Computed values

Pt3Te4S2 (R3) was studied in PBEsol, where its unit cell volume (hexagonal axes) equals 592.5 Å³, its number of formula units Z equals 3 and its volume per atom equals 21.94 Å³. Within PBE, LiY3Mg3Al2 (P-62m) is found to have a unit cell volume (Z = 1) of 215.6 Å³. Within LDA, Mg3BN3 (P4/mmm) is found to have a unit cell volume (7 atoms) of 73.65 Å³. Zn2In2S5 (P63mc) was studied in r2SCAN+rVV10, where its volume of the conventional unit cell equals 392.0 Å³ and its number of formula units Z equals 2.